Computed values

| Compound | Symmetry | Functional | Result |
|---|---|---|---|
| Sc2OsCd | Fm-3m | r2SCAN | total magnetic moment 0.00 μB/formula unit |
| ZnNiPd₆ | P4/mmm, #123 | optPBE-vdW | net moment 0.64 μB/formula unit |